Simulation summary

Sc2ZrNi9 (space group R-3m) / DFT-r2SCAN / formation energy relative to the convex hull 12 meV per atom / E_coh per atom 5.04 eV atom⁻¹ / total DOS at the Fermi energy 0.85 per eV per atom / unrenormalized Sommerfeld coefficient γ0 24.0 mJ/(mol K²) / theoretical density 7.62 g cm⁻³
Ca2LaAu2 (space group P21/m) / DFT-r2SCAN / formation energy relative to the convex hull 65 meV per atom / E_coh per atom 3.67 eV atom⁻¹ / total DOS at the Fermi energy 0.71 per eV per atom / unrenormalized Sommerfeld coefficient γ0 8.35 mJ/(mol K²) / theoretical density 6.78 g cm⁻³ / ΔHf (incl. SOC) -0.701 eV atom⁻¹
Ni3ZnGa2 (space group P4/mmm) / DFT-r2SCAN / formation energy relative to the convex hull 25 meV per atom / E_coh per atom 3.85 eV atom⁻¹ / total DOS at the Fermi energy 0.46 per eV per atom / unrenormalized Sommerfeld coefficient γ0 6.54 mJ/(mol K²) / theoretical density 8.92 g cm⁻³
LaYMg2 (space group Fm-3m) / DFT-r2SCAN / formation energy relative to the convex hull 3 meV per atom / E_coh per atom 2.98 eV atom⁻¹ / total DOS at the Fermi energy 1.16 per eV per atom / unrenormalized Sommerfeld coefficient γ0 10.88 mJ/(mol K²) / theoretical density 3.88 g cm⁻³
SrAu12 (space group I4/mmm) / DFT-r2SCAN / formation energy relative to the convex hull 12 meV per atom / E_coh per atom 3.51 eV atom⁻¹ / total DOS at the Fermi energy 0.22 per eV per atom / unrenormalized Sommerfeld coefficient γ0 6.9 mJ/(mol K²) / theoretical density 16.12 g cm⁻³ / ΔHf (incl. SOC) -0.209 eV atom⁻¹
V4Ru5Ge (space group P4/mmm) / DFT-r2SCAN / formation energy relative to the convex hull 59 meV per atom / E_coh per atom 5.71 eV atom⁻¹ / total DOS at the Fermi energy 0.87 per eV per atom / unrenormalized Sommerfeld coefficient γ0 20.5 mJ/(mol K²) / theoretical density 9.65 g cm⁻³
Ni5Ge2 (space group P63cm) / DFT-r2SCAN / formation energy relative to the convex hull 15 meV per atom / E_coh per atom 4.67 eV atom⁻¹ / total DOS at the Fermi energy 0.59 per eV per atom / unrenormalized Sommerfeld coefficient γ0 9.80 mJ/(mol K²) / theoretical density 9.06 g cm⁻³
MnIr4Ga3 (space group Pmmm) / DFT-r2SCAN / formation energy relative to the convex hull 9 meV per atom / E_coh per atom 5.51 eV atom⁻¹ / total DOS at the Fermi energy 0.19 per eV per atom / unrenormalized Sommerfeld coefficient γ0 3.52 mJ/(mol K²) / theoretical density 15.46 g cm⁻³ / ΔHf (incl. SOC) -0.454 eV atom⁻¹
ZrAt2Br (space group Cmcm) / r²SCAN+rVV10 / formation energy relative to the convex hull 7 meV per atom / total DOS at the Fermi energy 0.25 per eV per atom / unrenormalized Sommerfeld coefficient γ0 2.36 mJ/(mol K²) / theoretical density 6.51 g cm⁻³ / ΔHf (incl. SOC) -0.985 eV atom⁻¹
Ni4RuGa5 (space group P4/mmm) / DFT-r2SCAN / formation energy relative to the convex hull 45 meV per atom / E_coh per atom 4.27 eV atom⁻¹ / total DOS at the Fermi energy 0.44 per eV per atom / unrenormalized Sommerfeld coefficient γ0 10.4 mJ/(mol K²) / theoretical density 9.26 g cm⁻³
Mg2ZrIr2 (space group Cmmm) / DFT-r2SCAN / formation energy relative to the convex hull 103 meV per atom / E_coh per atom 5.25 eV atom⁻¹ / total DOS at the Fermi energy 0.30 per eV per atom / unrenormalized Sommerfeld coefficient γ0 3.60 mJ/(mol K²) / theoretical density 9.35 g cm⁻³ / ΔHf (incl. SOC) -0.562 eV atom⁻¹
La2Au2Sn (space group Immm) / DFT-r2SCAN / formation energy relative to the convex hull 52 meV per atom / E_coh per atom 4.48 eV atom⁻¹ / total DOS at the Fermi energy 0.78 per eV per atom / unrenormalized Sommerfeld coefficient γ0 9.20 mJ/(mol K²) / theoretical density 9.92 g cm⁻³ / ΔHf (incl. SOC) -0.898 eV atom⁻¹
Hf2MnCu (space group P4/mmm) / DFT-r2SCAN / formation energy relative to the convex hull 81 meV per atom / E_coh per atom 5.05 eV atom⁻¹ / total DOS at the Fermi energy 0.71 per eV per atom / unrenormalized Sommerfeld coefficient γ0 6.68 mJ/(mol K²) / theoretical density 11.41 g cm⁻³ / ΔHf (incl. SOC) -0.102 eV atom⁻¹
EuCoOSe (space group P63mc) / DFT-r2SCAN / formation energy relative to the convex hull 0.0 meV per atom / E_coh per atom 4.90 eV atom⁻¹ / total DOS at the Fermi energy 0.35 per eV per atom / unrenormalized Sommerfeld coefficient γ0 3.28 mJ/(mol K²) / theoretical density 6.78 g cm⁻³
CeAcB12 (space group P4/mmm) / DFT-r2SCAN / formation energy relative to the convex hull 0.0 meV per atom / E_coh per atom 6.44 eV atom⁻¹ / total DOS at the Fermi energy 0.17 per eV per atom / unrenormalized Sommerfeld coefficient γ0 5.7 mJ/(mol K²) / theoretical density 5.69 g cm⁻³ / ΔHf (incl. SOC) -0.595 eV atom⁻¹
V3Cr2Ga2 (space group C2/m) / DFT-r2SCAN / formation energy relative to the convex hull 77 meV per atom / E_coh per atom 3.94 eV atom⁻¹ / total DOS at the Fermi energy 0.64 per eV per atom / unrenormalized Sommerfeld coefficient γ0 10.50 mJ/(mol K²) / theoretical density 6.91 g cm⁻³
WCr2Ga (space group P4/mmm) / DFT-r2SCAN / formation energy relative to the convex hull 121 meV per atom / E_coh per atom 4.39 eV atom⁻¹ / total DOS at the Fermi energy 0.18 per eV per atom / unrenormalized Sommerfeld coefficient γ0 1.72 mJ/(mol K²) / theoretical density 10.8 g cm⁻³ / ΔHf (incl. SOC) 0.061 eV atom⁻¹
CoRh5Al4 (space group P4/mmm) / DFT-r2SCAN / formation energy relative to the convex hull 17 meV per atom / E_coh per atom 5.55 eV atom⁻¹ / total DOS at the Fermi energy 0.37 per eV per atom / unrenormalized Sommerfeld coefficient γ0 8.8 mJ/(mol K²) / theoretical density 8.61 g cm⁻³
Mo3Cr13 (space group Amm2) / DFT-r2SCAN / formation energy relative to the convex hull 85 meV per atom / E_coh per atom 3.80 eV atom⁻¹ / total DOS at the Fermi energy 0.19 per eV per atom / unrenormalized Sommerfeld coefficient γ0 7.0 mJ/(mol K²) / theoretical density 7.42 g cm⁻³
La4SiPSe2 (space group P2/m) / r²SCAN+rVV10 / formation energy relative to the convex hull 11 meV per atom / E_coh per atom 5.68 eV atom⁻¹ / total DOS at the Fermi energy 0.27 per eV per atom / unrenormalized Sommerfeld coefficient γ0 5.20 mJ/(mol K²) / theoretical density 5.58 g cm⁻³
Cu4GaGe (space group Cmcm) / DFT-r2SCAN / formation energy relative to the convex hull 71 meV per atom / E_coh per atom 3.72 eV atom⁻¹ / total DOS at the Fermi energy 0.31 per eV per atom / unrenormalized Sommerfeld coefficient γ0 4.38 mJ/(mol K²) / theoretical density 8.26 g cm⁻³
MgPdAgAl (space group F-43m) / DFT-r2SCAN / formation energy relative to the convex hull 72 meV per atom / E_coh per atom 3.56 eV atom⁻¹ / total DOS at the Fermi energy 0.28 per eV per atom / unrenormalized Sommerfeld coefficient γ0 2.64 mJ/(mol K²) / theoretical density 7.00 g cm⁻³
Sc4Ag3Zn (space group P4/mmm) / DFT-r2SCAN / formation energy relative to the convex hull 0.0 meV per atom / E_coh per atom 3.58 eV atom⁻¹ / total DOS at the Fermi energy 0.66 per eV per atom / unrenormalized Sommerfeld coefficient γ0 12.32 mJ/(mol K²) / theoretical density 6.04 g cm⁻³
Y4AuN3 (space group P63/mmc) / DFT-r2SCAN / formation energy relative to the convex hull 107 meV per atom / E_coh per atom 5.89 eV atom⁻¹ / total DOS at the Fermi energy 0.24 per eV per atom / unrenormalized Sommerfeld coefficient γ0 4.56 mJ/(mol K²) / theoretical density 7.27 g cm⁻³ / ΔHf (incl. SOC) -1.604 eV atom⁻¹
Sr3Ag2Sb4 (space group C2/m) / r²SCAN+rVV10 / formation energy relative to the convex hull 94 meV per atom / E_coh per atom 3.35 eV atom⁻¹ / total DOS at the Fermi energy 0.06 per eV per atom / unrenormalized Sommerfeld coefficient γ0 1.26 mJ/(mol K²) / theoretical density 6.13 g cm⁻³ / ΔHf (incl. SOC) -0.760 eV atom⁻¹
Ba3Pt2InO9 (space group P63/mmc) / DFT-r2SCAN / formation energy relative to the convex hull 2 meV per atom / E_coh per atom 4.90 eV atom⁻¹ / total DOS at the Fermi energy 0.52 per eV per atom / unrenormalized Sommerfeld coefficient γ0 18.3 mJ/(mol K²) / theoretical density 8.12 g cm⁻³ / ΔHf (incl. SOC) -1.896 eV atom⁻¹
YPd3Au2 (space group Cmmm) / DFT-r2SCAN / formation energy relative to the convex hull 0.0 meV per atom / E_coh per atom 4.53 eV atom⁻¹ / total DOS at the Fermi energy 0.29 per eV per atom / unrenormalized Sommerfeld coefficient γ0 4.08 mJ/(mol K²) / theoretical density 12.81 g cm⁻³ / ΔHf (incl. SOC) -0.649 eV atom⁻¹
Ba6Au3Ga (space group P21/m) / DFT-r2SCAN / formation energy relative to the convex hull 52 meV per atom / E_coh per atom 3.08 eV atom⁻¹ / total DOS at the Fermi energy 0.73 per eV per atom / unrenormalized Sommerfeld coefficient γ0 17.3 mJ/(mol K²) / theoretical density 5.86 g cm⁻³ / ΔHf (incl. SOC) -0.541 eV atom⁻¹
Ca3Zn4Al7 (space group C2/m) / DFT-r2SCAN / formation energy relative to the convex hull 47 meV per atom / E_coh per atom 2.95 eV atom⁻¹ / total DOS at the Fermi energy 0.33 per eV per atom / unrenormalized Sommerfeld coefficient γ0 11.1 mJ/(mol K²) / theoretical density 3.55 g cm⁻³
MnFeRh4Al2 (space group P4/mmm) / DFT-r2SCAN / formation energy relative to the convex hull 0.0 meV per atom / E_coh per atom 5.42 eV atom⁻¹ / total DOS at the Fermi energy 0.12 per eV per atom / unrenormalized Sommerfeld coefficient γ0 2.16 mJ/(mol K²) / theoretical density 8.91 g cm⁻³
ordered YCuGe0.5Si0.5 (space group P-6m2) / DFT-r2SCAN / formation energy relative to the convex hull 2 meV per atom / E_coh per atom 4.85 eV atom⁻¹ / total DOS at the Fermi energy 0.35 per eV per atom / unrenormalized Sommerfeld coefficient γ0 2.49 mJ/(mol K²) / theoretical density 5.95 g cm⁻³
FeNi2PtN (space group P4/mmm) / DFT-r2SCAN / formation energy relative to the convex hull 30 meV per atom / E_coh per atom 5.05 eV atom⁻¹ / total DOS at the Fermi energy 0.51 per eV per atom / unrenormalized Sommerfeld coefficient γ0 5.95 mJ/(mol K²) / theoretical density 11.52 g cm⁻³ / ΔHf (incl. SOC) -0.157 eV atom⁻¹